First-principles data

Calculations on FrMo$_{2}$O$_{6}$ [Fd-3m] with HSE06 yield a theoretical bandgap of 0.00 eV.

With HSE06, we obtain for Mo$_{3}$S$_{3}$I [R-3] a largest sphere-integrated Mo moment magnitude of 0.18 Bohr magnetons.

Calculations on Pd with r2SCAN yield a one-dimensional r.m.s. amplitude of vibration of palladium atoms at 0 K of 0.036 Å.

With r2SCAN, we obtain for Y$_{6}$SnP$_{2}$S$_{3}$ [C2/m] (remark: metallic, and in good metals electrons carry most of the heat) a bulk-to-shear modulus ratio of 1.57, a speed of longitudinal sound waves of 5.62 km/s, a v$_{t}$ of 3.30 km/s, an average sound speed v$_{avg}$ of 3.66 km/s, a Debye temperature T$_{D}$ of 381 K and a minimum phonon thermal conductivity of 0.83 W/(m·K).